DFT results

Task: estimate the DFT-LDA result for CaMgAu₂ (space group P4/mmm).
Answer: conventional cell volume (4 atoms) 76.95 Å³

Task: estimate the GGA-PBEsol result for Be2C (space group Fm-3m).
Answer: cell volume V (12 atoms) 80.40 Å³ and volume per atom 6.700 Å³

Task: estimate the r²SCAN result for In3Ga4BSb8 (space group P3m1).
Answer: conventional cell volume 478.0 Å³ and number of atoms in the cell 16

Q: What does GGA-PBEsol give for LiIn₂Ag (space group P4/mmm)?
A: The unit cell volume (4 atoms) is 77.50 Å³ and the volume per atom is 19.38 Å³.

Q: What does SCC-DFTB (tight binding) give for Ag (space group Im-3m)?
A: The unit-cell volume is 38.60 Å³ and the number of atoms in the cell is 2.

Task: estimate the PBE+D3(BJ) result for TaPtTe4 (space group P2/m).
Answer: cell volume (6 atoms) 156.0 Å³ and volume per atom 26.00 Å³

Q: What does GGA-PBEsol give for KV2F6 (space group P4/mmm)?
A: The unit cell volume is 125.8 Å³ and the number of atoms in the cell is 9.

Task: estimate the r²SCAN result for Y₃InCu₄O₈ (space group R-3m).
Answer: unit cell volume (hexagonal axes) 719.4 Å³, number of atoms in the cell 48 and volume per atom 14.99 Å³

Task: estimate the GGA-PBEsol result for YGeTeO₆ (space group P312).
Answer: unit-cell volume (Z = 1) 112.5 Å³

Task: estimate the AM05 result for Ca₃Ag₂ (space group Immm).
Answer: unit cell volume (Z = 2) 284.2 Å³

Task: estimate the PBE+D3(BJ) result for ScAu₂P₂As (space group P-6m2).
Answer: unit-cell volume 129.3 Å³ and number of atoms in the cell 6

Q: What does r²SCAN give for PbSi3 (space group P-4m2)?
A: The volume of the unit cell (4 atoms) is 98.20 Å³ and the volume per atom is 24.55 Å³.